strontium magnesium silicide SrMgSi₄ (P6/mmm) by MS1 -> volume of the unit cell (Z = 1) 118.6 Å³